MgV2O4 (I41/a) by r2SCAN+U -> volume of the conventional unit cell 299.3 Å³, number of atoms in the cell 28
CuTaWO7 (P21) by r2SCAN+rVV10 -> volume of the conventional unit cell 939.2 Å³, number of formula units Z 8
InAl2P2As (P3m1) by PET-MAD-S 1.6 (machine-learned potential) -> volume of the conventional unit cell 137.9 Å³, number of atoms in the cell 6
Ba4RuAu (C2/m) by PBEsol -> volume of the conventional unit cell (12 atoms) 491.8 Å³
Pb2ZrHfO6 (R3m) by MACE-MPA-0 (machine-learned potential) -> volume of the conventional unit cell (hexagonal axes) 449.8 Å³, number of formula units Z 3
LiBa4TaNb2O12 (I4/mmm) by PBEsol -> volume of the conventional unit cell (Z = 2) 547.6 Å³
LaGdB8C4 (I4/mmm) by PET-OMat-S (machine-learned potential) -> volume of the conventional unit cell 260.8 Å³, number of formula units Z 2
NaLiIn2O4 (I-4) by SCAN+rVV10 -> volume of the conventional unit cell (16 atoms) 226.2 Å³, volume per atom 14.14 Å³
HgCd3Se8 (R-3) by r2SCAN+rVV10 -> volume of the conventional unit cell (hexagonal axes, 36 atoms) 886.0 Å³
ZrOsBe (P-62m) by r2SCAN -> volume of the conventional unit cell (9 atoms) 130.3 Å³
SrAl2ThO6 (P4/nbm) by r2SCAN -> volume of the conventional unit cell 215.6 Å³, number of atoms in the cell 20
alpha-Ta by PBEsol -> volume of the conventional unit cell 35.39 Å³, number of atoms in the cell 2, volume per atom 17.70 Å³
Ge2BiSbTe4Se (Cm) by MACE-MPA-0 (machine-learned potential) -> volume of the conventional unit cell (18 atoms) 581.8 Å³, volume per atom 32.32 Å³
Mn2CrO6 (C2/m) by r2SCAN -> volume of the conventional unit cell (Z = 2) 175.1 Å³, volume per atom 9.730 Å³
TiAuF6 (Fm-3m) by PBEsol -> volume of the conventional unit cell 554.3 Å³, number of formula units Z 4
Ag2ICl (R-3m) by r2SCAN+rVV10 -> volume of the conventional unit cell (hexagonal axes) 291.2 Å³, number of atoms in the cell 12
TiAgAl2 (P4mm) by PET-OMat-S (machine-learned potential) -> volume of the conventional unit cell (Z = 1) 66.39 Å³
V3AgS6 (R-3) by PBEsol -> volume of the conventional unit cell (hexagonal axes, 30 atoms) 521.5 Å³
TaTi2PdSi4 (Pmmm) by PET-OMat-S (machine-learned potential) -> volume of the conventional unit cell (8 atoms) 119.8 Å³
hexagonal Ge2Sb2Te5 (P-3m1) by vdW-DF3-opt2 -> volume of the conventional unit cell 270.1 Å³, number of atoms in the cell 9
Ba2TiOS3 (Immm) by HSE06 -> volume of the conventional unit cell 312.9 Å³, number of atoms in the cell 14
VFe2Ni3 (P4/mmm) by PBEsol -> volume of the conventional unit cell (Z = 1) 65.77 Å³
Ba3Rh2CrO9 (P63/mmc) by PBE+U -> volume of the conventional unit cell 408.6 Å³, number of formula units Z 2
ZrSiC2 (P63mc) by WC -> volume of the conventional unit cell (8 atoms) 105.4 Å³